Simulation summary

We ran DFT-HSE06 on an Ag monovacancy in Ag3P11 (Cm, monoclinic) (at (0, 0, 0), Wyckoff 2a) (remark: From another starting structure this defect rearranged the whole cell, so a lower form exists, its energies are upper limits, and its levels may be wrong) and found that its E(0/-1) - E_VBM is 0.04 eV and its E_CBM - E(0/-1) is 1.40 eV.